Task: estimate the r2SCAN meta-GGA result for Y2Co5Ga2 [R-3m, rhombohedral] (remark: metallic, and in good metals electrons carry most of the heat).
Answer: bulk over shear modulus 2.18, longitudinal sound speed 5.10 km/s, transverse sound speed 2.72 km/s, mean sound speed 3.04 km/s, Debye temperature 367 K and minimum lattice thermal conductivity 0.96 W/(m K)

Q: What does r2SCAN meta-GGA give for Ni3Pt [Pmmn, orthorhombic] (remark: metallic, and in good metals electrons carry most of the heat)?
A: The bulk over shear modulus is 2.89, the longitudinal sound speed is 4.93 km/s, the transverse sound speed is 2.40 km/s, the mean sound speed is 2.69 km/s, the Debye temperature is 351 K and the minimum lattice thermal conductivity is 1.0 W/(m K).

Task: estimate the r2SCAN+rVV10 result for neptunium monotelluride (NpTe) [Fm-3m, cubic] (remark: metallic, and in good metals electrons carry most of the heat).
Answer: bulk over shear modulus 2.02, longitudinal sound speed 3.27 km/s, transverse sound speed 1.78 km/s, mean sound speed 1.99 km/s, Debye temperature 189 K and minimum lattice thermal conductivity 0.39 W/(m K)

Task: estimate the r2SCAN+U result for Sr4Fe3InO12 [Im-3m] (remark: metallic, and in good metals electrons carry most of the heat).
Answer: bulk over shear modulus 1.67, longitudinal sound speed 6.97 km/s, transverse sound speed 4.02 km/s, mean sound speed 4.46 km/s, Debye temperature 581 K and minimum lattice thermal conductivity 1.6 W/(m K)

Q: What does r2SCAN meta-GGA give for β1-Mg3In (remark: metallic, and in good metals electrons carry most of the heat)?
A: The bulk over shear modulus is 2.27, the longitudinal sound speed is 4.50 km/s, the transverse sound speed is 2.37 km/s, the mean sound speed is 2.65 km/s, the Debye temperature is 281 K and the minimum lattice thermal conductivity is 0.65 W/(m K).

Q: What does r2SCAN meta-GGA give for ZrTiMn11 [Cm, monoclinic] (remark: metallic, and in good metals electrons carry most of the heat)?
A: The bulk over shear modulus is 1.19, the longitudinal sound speed is 4.96 km/s, the transverse sound speed is 3.12 km/s, the mean sound speed is 3.44 km/s, the Debye temperature is 413 K and the minimum lattice thermal conductivity is 1.0 W/(m K).

Q: What does r2SCAN meta-GGA give for La2Ag2O2TeS [P4mm, tetragonal]?
A: The bulk over shear modulus is 2.09, the longitudinal sound speed is 4.17 km/s, the transverse sound speed is 2.25 km/s, the mean sound speed is 2.52 km/s, the Debye temperature is 273 K and the minimum lattice thermal conductivity is 0.64 W/(m K).

Q: What does r2SCAN meta-GGA give for BaSrNi4Sn2 [P-6m2, hexagonal] (remark: metallic, and in good metals electrons carry most of the heat)?
A: The bulk over shear modulus is 2.36, the longitudinal sound speed is 4.03 km/s, the transverse sound speed is 2.10 km/s, the mean sound speed is 2.35 km/s, the Debye temperature is 248 K and the minimum lattice thermal conductivity is 0.58 W/(m K).